| compound | space group | method | result |
|---|---|---|---|
| SnPt2SeS2 | C2/m | DFT (r2SCAN) | conventional cell volume 507.3 Å³; number of formula units Z 4; volume per atom 21.14 Å³ |
| SiBiTe3 | R-3 | rVV10 | volume of the conventional unit cell (hexagonal axes, 30 atoms) 1030 Å³ |
| MoNiSi | P6̄2m, No. 189 | DFT (r2SCAN) | cell volume (9 atoms) 113.1 Å³ |
| InScAlN₃ | P3m1, No. 156 | DFT (PBEsol) | cell volume V 160.3 Å³; number of formula units Z 2 |
| In₂AsSb | P4̄m2, No. 115 | DFT (PBE) | unit-cell volume 131.9 Å³; number of formula units Z 1 |
| hexagonal Ge2Sb2Te5 | P-3m1 | DFT-LDA | conventional cell volume (Z = 1) 259.5 Å³ |
| BaSrSTe | R3m, No. 160 | r²SCAN+rVV10 | cell volume V (hexagonal axes) 415.6 Å³; number of atoms in the cell 12 |
| BaLa₂Al₂TiO₉ | P3c1, No. 158 | DFT (r2SCAN) | volume of the conventional unit cell (30 atoms) 346.2 Å³ |
| Cs₂SnClBr₅ | I4mm, No. 107 | PET-MAD-S 1.6 (machine-learned potential) | cell volume V (18 atoms) 644.7 Å³ |
| In2TeS | R-3m | DFT-LDA | volume of the conventional unit cell (hexagonal axes) 300.8 Å³; number of formula units Z 3 |
| AuHgSn₈ | C222, No. 21 | vdW-DF2 | cell volume 636.0 Å³; number of atoms in the cell 20 |
| NiCuZn₂ | P4/mmm, No. 123 | MACE-MPA-0 (machine-learned potential) | unit cell volume 50.20 Å³; number of atoms in the cell 4; volume per atom 12.55 Å³ |
| TiS2 | P63/mmc | vdW-DF2 | unit cell volume (6 atoms) 128.2 Å³ |
| Y₄TeSe₃At₄ | Cm, No. 8 | HSE06+D3(BJ) | volume of the unit cell 812.1 Å³; number of atoms in the cell 24 |
| Sb₂Se₂Te | R3̄m, No. 166 | DFT-LDA | unit cell volume (hexagonal axes, 15 atoms) 404.7 Å³ |
| HfNbSe₄ | P2/m, No. 10 | PBE+D3(BJ) | unit cell volume (Z = 1) 132.8 Å³ |
| B1 common salt | - | DFT (PBEsol) | volume of the conventional unit cell (8 atoms) 176.0 Å³; volume per atom 21.99 Å³ |
| HfTi₃C₂N₂ | Pmmm, No. 47 | r²SCAN+SOC | cell volume V 83.42 Å³; number of atoms in the cell 8 |
| NiCuTe | F-43m | rMS-RPBEl | volume of the unit cell (Z = 4) 196.0 Å³ |
| SrMg₂In₃Pd₂ | Cm, No. 8 | r²SCAN+D3(BJ) | volume of the conventional unit cell (Z = 2) 358.3 Å³ |
| zinc-blende beryllium selenide | - | DFT (PBEsol) | unit cell volume (Z = 4) 135.4 Å³ |
| BaIn₆ | I4/mmm, No. 139 | DFT (r2SCAN) | cell volume V (Z = 4) 826.3 Å³ |
| Ga4NAsSb2 | R3m | MACE-MPA-0 (machine-learned potential) | cell volume (hexagonal axes) 571.0 Å³; number of atoms in the cell 24 |
| Bi₂CoSnO₆ | P1̄, No. 2 | r²SCAN+U+rVV10 | unit-cell volume (20 atoms) 294.0 Å³; volume per atom 14.70 Å³ |